Simulation summary

[r2SCAN with HSE06 band edges] KLiYF5 (KLYF) (space group P21/c), Ba replacing K: unpaired electron count at charge +1 = 0.00, unpaired electron count at charge 0 = 1, unpaired electron count at charge -1 = 0.00
[r2SCAN+rVV10] Au(001) on TiO2(101) (anatase structure) (remark: this method failed a lab check: a work of adhesion's change between two substrates): separation work = 0.56 J m-2, adhesion energy Wad (capped at twice the metal's surface energy) = 0.56 J m-2, wetting angle θ = 127 degrees [experiment: Au on TiO2: work of adhesion 0.71 J/m² ((110) face, solid metal particles, ultrahigh vacuum, HRSEM particle shape)]
[r2SCAN] Y6FeSn2 (space group P-62m): number of electrons in occupied 4d states per Y atom = 2.0, mean energy of the filled yttrium 4d states measured from the Fermi level = -1.36 eV, number of electrons in occupied 3d states per Fe atom = 6.6, mean energy of the filled iron 3d states measured from the Fermi level = -2.71 eV, number of electrons in occupied 5s states per Sn atom = 1.4, mean energy of the filled tin 5s states measured from the Fermi level = -7.33 eV
[r2SCAN] NbSn2/SiGe(110) interface: interfacial energy γ = 0.89 J m-2
[HSE06] Ba4Al6O12Se (space group I-43m): average volume per atom = 18.9 Å^3/atom
[r2SCAN+U] TiV5(PO4)6 (space group P1): incompressibility = 151 GPa
[PBEsol] TaWMo2As4 (space group Amm2): average volume per atom = 16.1 Å^3/atom
[r2SCAN] AgAu4I5 (space group C2): theoretical density = 7.07 g cm⁻³, energy relative to competing phases = 42 meV/atom, cohesive energy Ec = 2.38 eV atom⁻¹